## SbAsTe$_3$ (#160)
r2SCAN+rVV10 results
average volume per atom: 30.5 Å^3/atom

## V3ZnC2 (P63/mmc)
r2SCAN results
bulk modulus: 195 GPa

## jeppeite (K$_2$Ti$_6$O$_{13}$)
r2SCAN results
wavenumber ν̃ of the most intense IR line: 423 cm⁻¹
integrated molar absorption coefficient of the strongest IR band: 7227 km/mol
ΣI_IR: 37525 km/mol
highest polar LO phonon frequency: 955 cm⁻¹

## Ti2VRh5 (Pbam)
r2SCAN results
second-order elastic constant C$_{44}$: 95.8 GPa
second-order elastic constant C$_{55}$: 106 GPa
second-order elastic constant C$_{66}$: 53.0 GPa

## Ti$_2$AlC(0001) (P6$_3$/mmc)/SrSi$_6$N$_8$(010) (Imm2) interface
r2SCAN+rVV10 results
shortest nearest-neighbor distance across the interface: 2.07 Å
interface dipole: 0.666 eV

## MgBeSn$_2$P$_4$ (#82)
HSE06 results
electronic contribution to the dielectric constant: 8.76
refr. index: 2.96
birefringence δ: 0.014
sub-gap reflectivity R: 0.245
electronic polarizability: 30.8 Å³ per formula unit

## MoNi$_6$Cu (#123)
r2SCAN results
E$_f$: -0.01 eV/atom

## (001)-oriented SrPtZn surface (#62), top layer Sr, then Pt
r2SCAN results
work function: 2.35 eV

## TlInTe$_2$(110) (I4/mcm)/KInTe$_2$(110) (I4/mcm) interface, lattice match 2
r2SCAN+rVV10 results
interface separation energy: 0.631 J/m^2
shortest nearest-neighbor distance across the interface: 3.63 Å
interface dipole: 1.33 eV

## La$_4$IrCu (#11)
r2SCAN results
mean Bader basin volume V$_{Bader}$ of La: 28.6 Å3
mean Bader basin volume V$_{Bader}$ of Ir: 34.1 Å3
mean Bader basin volume V$_{Bader}$ of Cu: 29.8 Å3

## amorphous silicon aluminum oxynitride (Al/(Si+Al) = 0.13, N/(N+O) = 0.76)
r2SCAN+rVV10 results
remark: a learned potential made the glass
mass density (ρ): 2.95 g/cm3

## Ag$_2$HgSiSe$_4$ (#121)
SevenNet-0 (machine-learned potential) results
average volume per atom: 26.9 Å^3/atom

## Mn$_2$Se$_3$ (#12)
r2SCAN+rVV10 results
calculated density: 5.45 g/cm3
decomposition energy (negative if stable): 6 meV/atom
cohesive energy per atom: 3.78 eV/atom
N(E$_F$): 0.27 per eV per atom

## Mn$_2$WGa (#225)
r2SCAN with spin–orbit coupling results
μ₀M_spin: 1.09 T

## lithium cobalt oxide (101̄4) on a zinc telluride (110) substrate
r2SCAN+rVV10 with HSE06 band edges results
barrier height for holes going from LiCoO$_2$ to ZnTe: -1.45 eV
barrier height for electrons going from ZnTe to LiCoO$_2$: 0.764 eV

## KTl2AgF8 (Pmmm)
r2SCAN shifted to the HSE06 gap results
calculated blueshift of the absorption onset from the bandgap: 0.41 eV
optical absorption edge at 10 μm⁻¹ (direct transitions only): 4.75 eV
α at 589 nm (direct transitions only): 0.86 per μm
ideal PCE at 0.5 μm absorber thickness (direct transitions only): 17.0 %

## PdSe$_2$F (#20), uniaxial strain ∥ [100]: +3%
r2SCAN results
electronic density of states near the Fermi level (within about 0.2 eV): 0.479 states/eV per atom
strain energy per atom: 2.025 meV/atom
uniaxial stress (+ tensile, − compressive): 1.173 GPa

## La$_2$Pd$_4$GaSi$_3$ (#115)
r2SCAN results
average volume per atom: 18.6 Å^3/atom

## Ce$_2$NpHfN$_6$ (#14)
r2SCAN results
conduction-band density-of-states effective mass: 20 mₑ
N$_C$ (300 K): 2.2e+21 per cm³
E(next same-spin CB) − E(lowest CB): 0.00 eV
hole DOS mass m$_{dh}$: 25 mₑ
effective density of states in the valence band at 300 K: 3.1e+21 per cm³
separation of the two highest valence bands in the VBM spin channel: 0.00 eV

## NiNpMoO$_6$ (#163)
HSE06 results
largest magnitude of the magnetisation integrated over one Ni-centred atomic sphere: 1.67 μ_B
largest magnitude of the magnetisation integrated over one Np-centred atomic sphere: 1.37 μ_B
largest magnitude of the magnetisation integrated over one Mo-centred atomic sphere: 1.00 μ_B
largest magnitude of the magnetisation integrated over one O-centred atomic sphere: 0.11 μ_B

## Na$_3$U$_2$HfN$_6$ (#12)
r2SCAN results
E$_f$: -1.30 eV/atom

## La8InGa2 (Immm)
r2SCAN results
unscreened intraband plasma energy: 2.39 eV
smallest principal value of unscreened ħω_p: 2.33 eV
first (lowest) plasmon energy: 10.72 eV
plasmonic figure of merit −ε′/ε″ at 633 nm: 0.42
solar-weighted absorptance of an optically thick sample: 34 %
luminous transmittance of a 10 nm thick film: 20 %

## Pb$_3$CdSSe$_3$ (#44)
optB88-vdW results
remark: doubtful: it includes the strain energy of another functional's geometry
E$_f$: -0.59 eV/atom

## geikielite (MgTiO3) (R-3), +3% biaxial strain in the (11-20) plane
PBEsol results
strain energy per atom: 16.36 meV/atom
avg. in-plane stress (+ = tension): 8.198 GPa